Simulation summary

compound  symmetry  functional  density [g/cm3]  E_hull (compound itself excluded from the hull) [meV per atom]  atomization energy per atom [eV/atom]  density of states at the Fermi energy [per eV per atom]
Ta3Mn3C  I41md  DFT-r2SCAN  12.21  20  6.20  0.37